Computed values

Calculations on Pb1 S3 Sn4 Te2 (11-20) (space group R3m) (8.6 Å slab) with PW91 yield a calculated band gap of 0.97 eV.